crystal & space group & system & experiment & functional & remark & heat of formation [eV per atom] \\
\hline
Fe5RuBe4Si6 & I4/mmm & - & - & r²SCAN & - & -0.3 \\
ordered Sr₀.₂₅Ca₀.₇₅Ni₂ & #160 & - & - & r²SCAN & - & -0.1 \\
Cu₂K₂S₄Th & #12 & - & - & SG4 & doubtful: it includes the strain energy of another functional's geometry & -1.2 \\
Co₅P₂Y & #71 & - & - & r²SCAN & - & -0.5 \\
Hf12InAl3 & P4/mmm & - & - & r²SCAN & - & -0.2 \\
AlC₂GeNb₄ & #187 & - & - & SCAN & doubtful: it includes the strain energy of another functional's geometry & -0.6 \\
AsCsNa₂Se₄ & #121 & - & - & GGA-PBEsol & - & -0.7 \\
Ni2Zn3Sn2 & P63/mmc & - & - & r²SCAN & - & -0.1 \\
Ca₃Ga₃Rh & #12 & - & - & r²SCAN & - & -0.6 \\
SrAg6P2 & P4/mmm & - & - & r²SCAN & - & -0.3 \\
La2Ni2Zn & Immm & - & - & GGA-PBEsol & - & -0.3 \\
Ba2Hg2PBiO & Cm & - & - & GGA-PBEsol & doubtful: the cells may differ in a second way, such as a distortion that only some of them made, so their differences needn't come from the stated change & -1.0 \\
BeHgSe₄Sn & #82 & - & - & r²SCAN+D3(BJ) & doubtful: it includes the strain energy of another functional's geometry & -0.5 \\
TiFeAl5 & P4/mmm & - & - & r²SCAN & - & -0.3 \\
AsLi₃SSe₃ & #38 & Cm atomic arrangement with 42% mixed pairs & - & SCAN & doubtful: it includes the strain energy of another functional's geometry & -0.7 \\
ZnCN₃H₆I₃ & #1 & - & - & r²SCAN+rVV10 & - & -0.4 \\
Ga₂MgSrZn & #119 & - & - & r²SCAN+D3(BJ) & - & -0.4 \\
(H3O)2HfF6 & C2/c & - & - & r²SCAN+rVV10 & - & -2.3 \\
TaNbRu & Fmmm & - & - & TM & doubtful: it includes the strain energy of another functional's geometry & -0.1 \\
Co₄CuNi & #156 & - & - & BLYP & doubtful: it includes the strain energy of another functional's geometry & 0.1 \\
AsSnTe₃ & #160 & - & - & r²SCAN+rVV10 & - & -0.1 \\
D8m Cr₅Si₃ & - & - & formation enthalpy -64 kcal/mol (298 K) & B3LYP & - & 0.1 \\
FeAl & Cm & - & FeAl (B2, Pm-3m): formation enthalpy -50 kJ/mol & r²SCAN & - & -0.2 \\
MnNi₁₀Pd & #12 & - & - & MACE-MPA-0 (machine-learned potential) & - & 0.0 \\